DFT results

Ir2NbZrSr (space group I-4m2, #119)
functional: r²SCAN
worst-axis ρ_0λ: 23.2 ×10⁻¹⁶ Ω m²

In4Hf2Y (space group I4/mmm, #139)
functional: r²SCAN
worst-axis ρ_0λ: 25.2 ×10⁻¹⁶ Ω m²